Simulation summary

r2SCAN+rVV10 shifted to the HSE06 gap gives La2AgInTe5 (Cmc2_1, orthorhombic) a theoretical onset above band gap of 0.31 eV, an onset of direct absorption at 10 per μm of 1.79 eV, a direct absorption at 589 nm of 18 per μm and an efficiency of an ideal solar cell 0.5 μm thick by direct absorption of 24.2 %.
r2SCAN shifted to the HSE06 gap+SOC gives Th2N2Te (I4/mmm, tetragonal) a theoretical onset above band gap of 0.21 eV, an onset of direct absorption at 10 per μm of 2.95 eV, a direct absorption at 589 nm of 0.20 per μm and an efficiency of an ideal solar cell 0.5 μm thick by direct absorption of 16.0 %.
r2SCAN shifted to the HSE06 gap gives Ac3Tc2O10 (C2/m, monoclinic) a theoretical onset above band gap of 0.06 eV, an onset of direct absorption at 10 per μm of 1.18 eV, a direct absorption at 589 nm of 1.6 per μm and an efficiency of an ideal solar cell 0.5 μm thick by direct absorption of 27.7 %.
r2SCAN shifted to the HSE06 gap gives Mg2NbPt3Sb3 (Cc, monoclinic) a theoretical onset above band gap of 0.08 eV, an onset of direct absorption at 10 per μm of 1.20 eV, a direct absorption at 589 nm of 37 per μm and an efficiency of an ideal solar cell 0.5 μm thick by direct absorption of 23.8 %.
r2SCAN shifted to the HSE06 gap predicts that Ba2RhO5 (Pnma) has a theoretical onset above band gap of 0.09 eV, an onset of direct absorption at 10 per μm of 1.88 eV, a direct absorption at 589 nm of 22 per μm and an efficiency of an ideal solar cell 0.5 μm thick by direct absorption of 27.4 %.